RuCo2Cu (Cm), -1.5% biaxial strain in the (100) plane; SevenNet-0 (machine-learned potential); strain energy per atom 5.076 meV atom⁻¹; avg. in-plane stress (+ = tension) -4.763 GPa
Mg4Mn5(AsO4)6 (I-4, #82); r²SCAN+U; mass density 4.35 g/cm³; decomposition energy (negative if stable) -8 meV atom⁻¹